Calculated properties

[r2SCAN+rVV10] BiCl6Li2Rb (space group R-3, no. 148): C11 = 35.3 GPa, C12 = 12.1 GPa, C13 = 8.9 GPa, C33 = 24.4 GPa, C44 = 6.1 GPa, C14 = -1.1 GPa
[r2SCAN] MgSe3Zn2 (space group Cc, no. 9): C44 = 22.0 GPa, C55 = 21.2 GPa, C66 = 27.7 GPa, C15 = 9.4 GPa, C25 = -9.0 GPa, C35 = -0.3 GPa